DFT results

[a dielectric-dependent hybrid with spin–orbit coupling] PbTiO3/BaxSr1−xTiO3 (x = 0.5) heterojunction, pseudomorphic on SrTiO3(001): ΔEv (PbTiO3 relative to Ba0.5Sr0.5TiO3) = 0.875 eV, theoretical Eg(PbTiO3) = 2.410 eV, theoretical Eg(Ba0.5Sr0.5TiO3) = 3.300 eV
[r²SCAN] rhombohedral AlLaO3, complex of an Al vacancy defect and an O vacancy defect (remark: a level of v_Al–v_O may be missing): (1-/2-) charge transition level above the VBM = 3.45 eV, (2-/3-) charge transition level above the VBM = 3.93 eV
[r²SCAN] cotunnite HfO2 (space group Pnma): theoretical smallest direct gap including spin–orbit coupling (SOC) = 3.92 eV [experiment: HfO2 (phase not stated): smallest direct gap = 5.9 eV]
[r2SCAN with spin–orbit coupling] monoclinic HgMgS2 (space group Cm, no. 8), mobile holes (h⁺): (S²σ/τ)_max at T = 300 K = 8.8 ×10¹⁰ W/(m K² s), (S²σ/τ)_max at T = 600 K = 26 ×10¹⁰ W/(m K² s), (S²σ/τ)_max at T = 900 K = 45 ×10¹⁰ W/(m K² s)
[r2SCAN+rVV10 with HSE06 band edges] HfTe2(0001)/GaGeTe(0001) interface (remark: this method failed a lab check: a barrier's change between two metals on one substrate): n-type Schottky barrier = 0.887 eV, p-type Schottky barrier = -0.0831 eV
[HSE06] tetragonal Cr2KCs2Cl7 (space group I4/mmm, no. 139): theoretical minimum direct energy gap = 1.03 eV
[r²SCAN] tetragonal IrMnTi2 (space group P4/mmm, no. 123): average volume per atom = 13.8 Å3/atom
[r²SCAN] Rh2CrGe (space group I4/mmm): imaginary part of the dielectric constant due to interband transitions at 3 eV = 21, imaginary part of the dielectric constant due to interband transitions at 5 eV = 9.7
[r²SCAN] Na2Mg2RuH8 (space group Pbam): E_form = -0.39 eV/atom
[r²SCAN] Au2Ge (space group C2/m): NN Au–Ge separation = 2.63 angstrom
[r2SCAN+rVV10] monoclinic C4H4MnN8O2 (space group P21/c, no. 14): mean atomic spin moment of manganese including its induced spin density = 5 μ_B
[r2SCAN+rVV10 with HSE06 band edges] MgAl2S4 (space group R-3m), Mg on Al's site, in the growth that favours it most (remark: further charges may be stable): formation energy in the +1 charge state with the Fermi level at the valence band maximum = 1.18 eV, formation energy in the 0 charge state with the Fermi level at the valence band maximum = 0.49 eV, formation energy in the -1 charge state with the Fermi level at the valence band maximum = 1.27 eV
[r2SCAN+rVV10] monoclinic C6H8CuIN2 (space group P21/c, no. 14): N 2p electron count per atom (filled states) = 3.2, VBM-referenced center of mass of the occupied N 2p partial DOS = -5.56 eV, H 1s electron count per atom (filled states) = 0.6, VBM-referenced center of mass of the occupied H 1s partial DOS = -6.68 eV, Cu 3d electron count per atom (filled states) = 9.8, VBM-referenced center of mass of the occupied Cu 3d partial DOS = -1.61 eV
[r²SCAN] rhombohedral HfZnO3 (space group R-3c, no. 167): theoretical band gap = 4.12 eV
[r²SCAN] tetragonal Mg2Fr3F7 (space group I4/mmm, no. 139): avg. Bader vol. (Fr) = 34.1 Å^3, avg. Bader vol. (Mg) = 5.0 Å^3, avg. Bader vol. (F) = 14.6 Å^3
[HSE06] Mo3Hg (space group Pm-3n): bulk elastic modulus = 245 GPa